Simulation summary

When Si_{B} in Pb6B10O21 (space group P-1, #2) (site 2i at 0.44 0.57 0.8) is calculated with r²SCAN with HSE06 band edges, the E_ZPL (hole capture, initial charge 0) is 3.31 eV, the dFC (hole capture, initial charge state 0) is 1.11 eV, the mean phonon energy ħω for hole capture at q = 0 is 43 meV, the classical energy barrier for hole capture by multiphonon emission at charge 0 is 1.08 eV, the emission maximum assuming radiative hole capture by a center of charge 0 is 2.19 eV and the full width at half maximum of the emission band at 300 K for hole capture at charge 0 is 0.62 eV.